First-principles data

Task: estimate the r2SCAN+rVV10 result for P42/mnm MgF2(101) on R3m MoS2(0001).
Answer: ideal work of separation (W_sep) 0.29 J/m^2, smallest cross-interface atomic separation 2.96 Å and interface dipole (ID) 0.13 eV

Q: What does DFT-r2SCAN give for CaAgZn (C2/m)?
A: The colour parameter L* is 88, the CIELAB red-green coordinate a* is -3, the b* value is 0.00 and the CIELAB chroma C* is 3.

Task: estimate the r2SCAN with HSE06 band edges result for a crystalline IrNb gate on ZrO2, with 2 O/nm² at the interface (remark: a learned potential made the glass; doubtful).
Answer: p-SBH 3.688 eV

Q: What does r2SCAN + SOC give for hole carriers in barium lanthanum zinc oxide (BaLa2ZnO5) (I4/mcm, #140)?
A: The Seebeck coefficient S at room temperature and doping concentration 1e+18 cm⁻³ is 556 uV/K, the Seebeck coefficient S at room temperature and doping concentration 1e+19 cm⁻³ is 362 uV/K, the Seebeck coefficient S at room temperature and doping concentration 1e+20 cm⁻³ is 192 uV/K and the Seebeck coefficient S at room temperature and doping concentration 1e+21 cm⁻³ is 73 uV/K.

Q: What does DFT-HSE06 give for N on O's site in amorphous La2O3 (mean over sites) (remark: this method missed its lab check; a learned potential made the glass)?
A: The ε_vert(0→+1) − E_VBM is 0.32 eV, the vertical charge transition level below the CBM, charge 0 to +1 is 4.43 eV, the ε_vert(0→-1) − E_VBM is 3.07 eV, the vertical charge transition level below the CBM, charge 0 to -1 is 1.69 eV, the ε_vert(-1→0) − E_VBM is 0.99 eV and the vertical charge transition level below the CBM, charge -1 to 0 is 3.76 eV.

Q: What does DFT-r2SCAN give for lead germanide (PbGe7) (Pmm2, #25)?
A: The density ρ is 5.971 g cm⁻³, the average distance from each atom to its closest neighbor is 2.493 Å, the a-axis length is 4.109 Å, the b lattice parameter is 8.264 Å, the c-axis lattice parameter is 5.861 Å and the mean distance between the lead site and the 4 closest atoms is 2.679 Å.

Task: estimate the PET-MAD-S 1.6+D3(BJ) (machine-learned potential) result for ScBi2SbSe6 (Cm).
Answer: atomic volume 27.2 A^3/atom

Q: What does DFT-HSE06 give for GaAl2As2Bi (Cm, #8) (on the lattice of GaAl2As2Sb)?
A: The calculated electronic band gap is 1.05 eV.

Q: What does r2SCAN+U give for Fe2Te4O11 (P21/c, #14)?
A: The Neel temperature is 22 K, the magnetic transition temperature (MFA) is 62 K, the Weiss temperature is -83 K, the width of the magnon spectrum is 7.2 meV, the maximum magnon propagation speed is 2.1 km/s and the min. magnon speed is 0.76 km/s.

Q: What does r2SCAN with the gap of G₀W₀@r2SCAN, with independent particles give for CaY4ReIr2AlH24 (R3m, #160) (gap: G0W0, wavelength: 193, period: 100, width: 30, height: 150)?
A: The thin-film refractive index (n) at λ = 193 nm is 2.57 and the extinction coefficient k of the film at 193 nm is 1.08.

Task: estimate the DFT-r2SCAN result for calcium yttrium iridium germanide (CaYIrGe2) (C2/m, #12) (remark: metallic, and in good metals electrons carry most of the heat).
Answer: Pugh ratio (K/G) 2.18, v_l 4.41 km/s, shear sound velocity 2.36 km/s, Debye velocity 2.63 km/s, Debye temperature 283 K and minimal lattice thermal conductivity (k_min) 0.66 W/mK

Task: estimate the DFT-r2SCAN result for nickel platinum antimonide (NiPtSb4) (P2/m, #10).
Answer: spectral reflectance R(λ) at 450 nm 63 %, spectral reflectance R(λ) at 550 nm 59 %, spectral reflectance R(λ) at 633 nm 58 % and spectral reflectance R(λ) at 650 nm 58 %